Calculated properties

junction between KNbO3 and AgTaO3 on KNbO3(001); a dielectric-dependent hybrid + SOC; valence band lineup (KNbO3 measured from AgTaO3) -0.483 eV; theoretical band gap of KNbO3 2.889 eV; theoretical band gap of AgTaO3 3.225 eV